Computed values

* IrBi4 [R-3m]: r2SCAN+rVV10 plasma frequency 1.42 eV, rms Fermi velocity 3.31 ×10⁵ m/s, resistivity times mean free path 93.8 ×10⁻¹⁶ Ω m², lowest plasma frequency 1.41 eV, highest plasma frequency 1.42 eV, resistivity times mean free path along best axis 92.3 ×10⁻¹⁶ Ω m²
* ordered Ta2.5Nb0.5Mo2 [P4/mmm]: DFT-r2SCAN plasma frequency 6.69 eV, rms Fermi velocity 5.82 ×10⁵ m/s, resistivity times mean free path 7.18 ×10⁻¹⁶ Ω m², lowest plasma frequency 5.30 eV, highest plasma frequency 7.29 eV, resistivity times mean free path along best axis 6.01 ×10⁻¹⁶ Ω m²
* MgAg2Ga6 [P6/mmm]: DFT-r2SCAN plasma frequency 8.82 eV, rms Fermi velocity 12.5 ×10⁵ m/s, resistivity times mean free path 8.37 ×10⁻¹⁶ Ω m², lowest plasma frequency 8.65 eV, highest plasma frequency 9.14 eV, resistivity times mean free path along best axis 7.53 ×10⁻¹⁶ Ω m²
* ErAs (erbium monoarsenide) [Fm-3m]: DFT-r2SCAN plasma frequency 2.03 eV, rms Fermi velocity 6.80 ×10⁵ m/s, resistivity times mean free path 82.6 ×10⁻¹⁶ Ω m²
* ScCo2RhC [P4/mmm]: DFT-r2SCAN plasma frequency 1.35 eV, rms Fermi velocity 2.19 ×10⁵ m/s, resistivity times mean free path 66.1 ×10⁻¹⁶ Ω m², lowest plasma frequency 1.25 eV, highest plasma frequency 1.40 eV, resistivity times mean free path along best axis 60.5 ×10⁻¹⁶ Ω m²
* ScPt5Al2 [I4/mmm]: DFT-r2SCAN plasma frequency 4.23 eV, rms Fermi velocity 7.69 ×10⁵ m/s, resistivity times mean free path 21.9 ×10⁻¹⁶ Ω m², lowest plasma frequency 3.93 eV, highest plasma frequency 4.77 eV, resistivity times mean free path along best axis 17.4 ×10⁻¹⁶ Ω m²
* La4NiPt3 [Pmm2]: DFT-r2SCAN plasma frequency 4.80 eV, rms Fermi velocity 5.42 ×10⁵ m/s, resistivity times mean free path 12.1 ×10⁻¹⁶ Ω m², lowest plasma frequency 3.76 eV, highest plasma frequency 5.64 eV, resistivity times mean free path along best axis 8.89 ×10⁻¹⁶ Ω m²
* Ti3Ga4 [I4/mmm]: DFT-r2SCAN plasma frequency 3.56 eV, rms Fermi velocity 3.33 ×10⁵ m/s, resistivity times mean free path 13.9 ×10⁻¹⁶ Ω m², lowest plasma frequency 3.01 eV, highest plasma frequency 4.47 eV, resistivity times mean free path along best axis 9.45 ×10⁻¹⁶ Ω m²
* Zr3TaRu4 [R-3m]: DFT-r2SCAN plasma frequency 4.77 eV, rms Fermi velocity 5.65 ×10⁵ m/s, resistivity times mean free path 13.8 ×10⁻¹⁶ Ω m², lowest plasma frequency 4.58 eV, highest plasma frequency 4.86 eV, resistivity times mean free path along best axis 13.5 ×10⁻¹⁶ Ω m²
* BaPd3Zn2 [P6/mmm]: DFT-r2SCAN plasma frequency 4.85 eV, rms Fermi velocity 7.82 ×10⁵ m/s, resistivity times mean free path 17.1 ×10⁻¹⁶ Ω m², lowest plasma frequency 3.46 eV, highest plasma frequency 6.83 eV, resistivity times mean free path along best axis 9.54 ×10⁻¹⁶ Ω m²
* Ca2Cu7Al12 [P-3]: DFT-r2SCAN plasma frequency 4.65 eV, rms Fermi velocity 6.70 ×10⁵ m/s, resistivity times mean free path 16.2 ×10⁻¹⁶ Ω m², lowest plasma frequency 4.15 eV, highest plasma frequency 5.52 eV, resistivity times mean free path along best axis 11.7 ×10⁻¹⁶ Ω m²
* Mn2IrTe6 [P-31m]: r2SCAN+rVV10 plasma frequency 2.47 eV, rms Fermi velocity 4.65 ×10⁵ m/s, resistivity times mean free path 41.1 ×10⁻¹⁶ Ω m², lowest plasma frequency 2.27 eV, highest plasma frequency 2.57 eV, resistivity times mean free path along best axis 38.6 ×10⁻¹⁶ Ω m²